| Formula | Space group | Case | Method | Result | measured |
|---|---|---|---|---|---|
| CaSiB | P-6m2 | - | r2SCAN | V_zz(Ca) 0.11 ×10²¹ V/m²; EFG asymmetry (Ca) 0.00; unsigned quadrupole coupling constant (QCC) of Ca 0.108 MHz; highest nuclear quadrupole resonance frequency of calcium 0.023 MHz; V_zz(Si) 0.53 ×10²¹ V/m²; EFG asymmetry (Si) 0.00 | - |
| Co17Zr2 | R-3m | - | r2SCAN | crystal density 8.59 g/cc; cohesive energy E_c 4.90 eV atom⁻¹; D(E_F) 0.76 per eV per atom | - |
| ZrNCl monolayer contacted by HfTe2 | - | - | r2SCAN+rVV10 | work per unit area to rigidly separate the interface 0.202 J m⁻²; interlayer spacing at the contact 3.55 Å; work function Φ of the contact 4.97 eV; vacuum level (VL) shift due to the added sheet -0.0831 eV | - |
| Ti6YGe4 | R-3m | - | r2SCAN | free-carrier plasma frequency 2.79 eV; root-mean-square Fermi velocity 2.81 ×10⁵ m/s; bulk resistivity × electron mean free path 19.1 ×10⁻¹⁶ Ω m²; min. plasma freq. 1.88 eV; largest intraband plasma frequency 3.15 eV; product of resistivity and electron mean free path along the most favourable axis 15.3 ×10⁻¹⁶ Ω m² | - |
| La2Pt6Ga | C2/m | - | r2SCAN | electronic density of states N(E_F) with SO coupling 0.42 per eV per atom | - |
| NbRb2Cl6 | Fm-3m | - | r2SCAN+rVV10 | magnetic moment per atom 0.11 μB per atom | - |
| Al12Ru | Im-3 | - | r2SCAN | shear modulus of elasticity 69.2 GPa; elastic modulus (E) 169 GPa; Poisson ratio 0.22; crystal density 3.39 g/cc; K 101 GPa; universal anisotropy index (5G_V/G_R + K_V/K_R − 6) 0.06 | - |
| MgS | R3m | at 600 K | r2SCAN | lattice thermal conductivity along the a axis 14 W/m-K; κ_L,b 14 W/m-K; κ_ph ∥ c 13 W/m-K | - |
| Mn5Ti6Si | Pmmn | - | r2SCAN | shear modulus of elasticity 73.3 GPa; elastic modulus (E) 183 GPa; Poisson ratio 0.25; crystal density 5.95 g/cc; K 122 GPa; universal anisotropy index (5G_V/G_R + K_V/K_R − 6) 0.05 | - |
| ZrCl4 | P2/c | - | r2SCAN+rVV10 and r2SCAN | hole polaron coupling constant (Froehlich alpha) 4.76; polaronic binding energy of a hole 157 meV; mean energy of the longitudinal polar phonons 31 meV | - |
| P63mc BeO(10-10) on Fm-3m GeTe(100) | - | - | r2SCAN+rVV10 | work of separation W_sep 0.51 J m⁻²; shortest interatomic distance across the interface 2.72 Å; interface dipole potential step ΔV 0.11 eV | - |
| Ir2LaSb2 | P4/nmm | - | r2SCAN | C11 185 GPa; C12 95.6 GPa; C13 130 GPa; C33 199 GPa; C44 35.6 GPa | - |
| HgCuSeCl | Pbam | - | r2SCAN | effective mass of holes in the c direction 0.34 m0; m_h* along b 1.5 m0; a-axis hole effective mass 8.5 m0 | - |
| TiCoIrGe | I-4m2 | - | r2SCAN | interband part of Im ε(ω) at a photon energy of 3 eV 26; interband part of Im ε(ω) at a photon energy of 5 eV 9.4 | - |
| Fe6MnCr | R-3m | - | r2SCAN | d(log moment)/d(log volume) 0.99; K 127 GPa | - |
| NpTlKCl6 | P-31c | - | r2SCAN+U | electron occupation of the 5f subshell per neptunium atom 3.8; Np 5f-band center vs. VBM (occupied states) -0.87 eV; electron occupation of the 3p subshell per chlorine atom 5.4; Cl 3p-band center vs. VBM (occupied states) -1.61 eV | - |
| WMo3S8 | P-6m2 | - | r2SCAN+rVV10 | theoretical E_g (direct) 1.60 eV; theoretical SOC-corrected band gap 0.98 eV | - |
| Li6GeI8 | Fm-3m | - | r2SCAN+rVV10 | valence-band separation E_v1 − E_v2 0.66 eV | - |
| KThF5 | C2/c | - | r2SCAN shifted to the HSE06 gap | zero-frequency electronic refractive index 1.48; ion-clamped dielectric constant 2.20; refractive index n (λ = 589 nm) 1.49; long-wavelength Δn 0.024; Δn at 589 nm 0.024; Abbe value 98 | KThF5 (phase not stated): refractive index = 1.47 (at 589 nm, least principal value) |
| NpCe3Sr4N8 | R-3m | - | r2SCAN | saturation magnetization 0.13 T | - |
| Al4V2Hf | I4/mmm | - | r2SCAN | magnetic moment per atom 0.00 μB per atom | - |
| NiPd5 | P-62m | - | MACE-MPA-0 (machine-learned potential) | elastic stiffness c44 40.48 GPa; Hill-averaged Poisson ratio 0.356; isotropic aggregate V_P 4.407 km s⁻¹; speed of sound (shear waves, polycrystal) 2.082 km s⁻¹; elastic Debye temperature θ_D 283.7 K | - |
| SnLiSr | P-6m2 | - | PBEsol | average volume per atom 27.5 Å3/atom | - |
| GaAlZn3CdAg2S8 | P1 | - | r2SCAN+SOC | orientationally averaged effective hole mass (harmonic average) 0.661 m0 | - |
| ZnSrOTe | P63mc | biaxially strained by +1.5% in the (10-10) plane, cell otherwise fixed | PBEsol | lowest zone-centre optic mode frequency (negative when imaginary) 35.35 cm^-1; mean high-frequency relative permittivity 6.163; static refractive index n(0) averaged over directions 2.483 | - |
| LiVPO4F | P-1 | - | r2SCAN+U and HSE06 | ion-clamped dielectric constant 2.94; ε_ionic 5.50; refractive index n 1.71; refractive index anisotropy (Δn) 0.116; below-gap reflectance 0.069; α_e 8.18 Å³ per formula unit | - |
| Mo2WSTe3Se2 | Cm | ε_biax = -3% in the (001) plane | r2SCAN+rVV10 | ΔE vs. the undeformed cell 25.88 meV/atom; mean in-plane normal stress in the tension-positive convention -6.185 GPa | - |
| LaFe2Ni3 | P6/mmm | - | r2SCAN | on-site magnetic moment m_La -0.15 μB; on-site magnetic moment m_Fe 2.97 μB; on-site magnetic moment m_Ni 0.68 μB | - |
| Pt8LaCaB2 | P6/mmm | - | r2SCAN | crystal density 14.87 g/cc; decomposition energy (negative if stable) -25 meV/atom; cohesive energy E_c 6.17 eV atom⁻¹; D(E_F) 0.30 per eV per atom | - |
| pyrochlore V2Lu2O7 | - | at a pressure of 12 GPa | r2SCAN-L | magnetic moment per atom 0.18 μB per atom | V2Lu2O7 (pyrochlore, Fd-3m) at ambient pressure: saturation moment per atom = 0.169 μB (4.2 K) |
| alpha-Sr2CuB2O6 | - | - | r2SCAN | C11 99.8 GPa; C12 87.9 GPa; C13 42.9 GPa; C22 210 GPa; C23 66.3 GPa; C33 156 GPa | - |
| MnMg30CuO32 | P4/mmm | - | r2SCAN+U | E_hull 17 meV/atom; crystal density 3.77 g/cc | - |